DFT results

BaPt5Ge2 (barium platinum germanide) in Pnma, #62 by r²SCAN → dω/dP of the highest-frequency Γ-point mode 1.99 cm⁻¹ per GPa, mode Grüneisen parameter of the highest-frequency zone-center phonon 0.84, dω/dP of the highest Raman-active mode 1.98 cm⁻¹ per GPa, bulk modulus from hydrostatic compression 112 GPa, maximum phonon frequency ω_max at the Gamma point (no NAC) 267 1/cm, hardening of the highest Raman-active phonon for 1% linear compression 6.67 1/cm